Computed values

Li₃BiHgS₄ in Cm by r2SCAN+rVV10 => unit cell volume (Z = 4) 742.0 Å³, volume per atom 20.61 Å³
UNiSn2 in P4/nmm by DFT (r2SCAN) (remark: not the ground state; doubtful) => unit cell volume 176.6 Å³, number of atoms in the cell 8, volume per atom 22.08 Å³